Computed values

Y$_{2}$Cu$_{3}$ZnGa$_{4}$ [P$\bar{4}$m2] by DFT (r2SCAN) → ε$_{1}$ at 633 nm -4.3, dielectric loss factor ε″ at 633 nm wavelength 8.7
PtSiS [Pca21] by DFT (r2SCAN) (remark: signs depend on the cell's orientation) → piezoelectric charge constant (d$_{15}$) 3.1 pC/N, piezoelectric charge constant (d$_{24}$) 1.3 pC/N, piezoelectric charge constant (d$_{31}$) 1.2 pC/N, piezoelectric charge constant (d$_{32}$) -0.7 pC/N, piezoelectric charge constant (d$_{33}$) -0.1 pC/N